DFT results

Task: estimate the DFT-r2SCAN result for FeRh$_{4}$IrPt$_{2}$ intermetallic (No. 10).
Answer: states at the Fermi level 0.97 per eV per atom

Q: What does the RPA on formation and cohesion (on r²SCAN's orbitals) give for WC-type ZrTe (remark: from hcp Zr)?
A: The formation energy by the RPA is -1.06 eV per atom.

Q: What does r²SCAN+rVV10 give for a substitutionally disordered alloy of Hf$_{0.1}$Zr$_{0.9}$S$_{3}$ (No. 11)?
A: The mixing energy is 0.0 meV/atom, the interaction parameter is 0.002 eV per shared site, the density is 3.90 g/cm³ and the volume above Vegard's law is 0.1 %.

Q: What does DFT-HSE06 give for Ca$_{2}$TiVO$_{6}$ (calcium titanium vanadium oxide) (No. 14)?
A: The sizes of the largest moments within atomic spheres (V) is 0.78 μB.

Q: What does DFT-r2SCAN give for Rb$_{2}$YIO$_{6}$ (No. 166)?
A: The nearest neighbours (I–O) is 1.88 Å, the nearest neighbours (Y–O) is 2.20 Å and the nearest neighbours (Rb–O) is 2.81 Å.

Task: estimate the DFT-HSE06 result for K2BaHg2Se4 (C2/m).
Answer: theoretical least direct gap 1.59 eV, theoretical band gap with spin-orbit coupling 1.50 eV and theoretical least direct gap with spin-orbit coupling 1.50 eV

Task: estimate the r²SCAN+D4 result for the (40-3) surface of Nb2PtTe6 (C2/m).
Answer: work function 4.88 eV

Q: What does r²SCAN+U give for Fe1 Mo1 O4 (No. 12)?
A: The largest atomic moment is 3.84 μB, the magnetisation is 0.00 T and the lead of parallel spins over the best other order is -94 meV per magnetic atom.

Q: What does DFT-r2SCAN give for K$_{3}$Na$_{2}$LiTeO$_{6}$ (No. 9)?
A: The formation energy is -1.69 eV per atom.

Task: estimate the DFT-r2SCAN result for Mg$_{3}$Rh$_{2}$Cu intermetallic (No. 123).
Answer: shear modulus 56.1 GPa, Young's modulus 143 GPa, Poisson ratio 0.28, density 6.37 g/cm³, hydrostatic bulk modulus 107 GPa and universal anisotropy index 0.57

Q: What does r²SCAN+rVV10 give for Y$_{5}$Sb$_{4}$Te (No. 87)?
A: The interband ε2 (3 eV) is 10 and the interband ε2 (5 eV) is 11.

Task: estimate the r²SCAN+rVV10 with HSE06 band edges result for a B$_{6}$O (0001)/InNbO$_{4}$ (010) heterostructure.
Answer: valence offset (film less substrate) 1.71 eV and conduction offset (film less substrate) -0.360 eV

Q: What does r²SCAN+rVV10 give for the (001) surface of C2H10CdCl4N2 (P21/c) (ending in HCl over H, from the bulk band edges)?
A: The surface electron affinity is 3.15 eV.

Q: What does r²SCAN+rVV10 give for Fr2PuO3 (Cmc21)?
A: The hole mass (along c) is 1.6 m_e.

Task: estimate the r²SCAN+rVV10 result for Pa (101) with a LaSe (100) overlayer.
Answer: work of separation 1.58 J/m², shortest distance across 2.93 Å and contact potential -1.29 eV

Q: What does HSE06 + SOC give for Sb3AsTe6 (P21/m)?
A: The undoped Seebeck coefficient (300 K) is -308 μV/K, the undoped Seebeck coefficient (600 K) is -183 μV/K and the undoped Seebeck coefficient (900 K) is -136 μV/K.

Q: What does DFT-HSE06 give for KCaBiCl$_{6}$ (potassium calcium bismuth chloride) (No. 4)?
A: The theoretical band gap is 4.99 eV.

Task: estimate the r²SCAN+rVV10 result for FeCrSe$_{4}$ (iron chromium selenide) (No. 12).
Answer: elastic constant (C11) 34.4 GPa, elastic constant (C12) 33.2 GPa, elastic constant (C13) 28.8 GPa, elastic constant (C22) 113 GPa, elastic constant (C23) 19.3 GPa and elastic constant (C33) 87.5 GPa

Task: estimate the DFT-r2SCAN result for NaSi$_{2}$O$_{4}$(OH)·H$_{2}$O (No. 43).
Answer: bulk modulus 48 GPa

Task: estimate the r²SCAN+D4 result for TePBr (P3m1).
Answer: theoretical smallest direct gap 1.007 eV

Task: estimate the DFT-r2SCAN result for Ta$_{5}$W$_{6}$Mo intermetallic (No. 71).
Answer: volume 16.6 Å³ per atom

Task: estimate the r²SCAN+rVV10 result for AgIn$_{3}$As$_{2}$S$_{2}$ (No. 115) (T = 600 K).
Answer: median speed (heat carriers along the worst direction) 1.5 km/s and median lifetime (heat carriers along the worst direction) 14 ps

Q: What does r²SCAN+rVV10 give for Y$_{3}$Ge$_{4}$ (001) with a Cr$_{2}$AlC (0001) overlayer?
A: The work of separation is 3.56 J/m², the shortest distance across is 2.44 Å and the contact potential is 0.30 eV.

Q: What does r²SCAN+rVV10 give for La$_{4}$PtPS$_{2}$ (No. 10)?
A: The elastic constant (C11) is 107 GPa, the elastic constant (C12) is 58.4 GPa, the elastic constant (C13) is 61.3 GPa, the elastic constant (C22) is 122 GPa, the elastic constant (C23) is 62.1 GPa and the elastic constant (C33) is 118 GPa.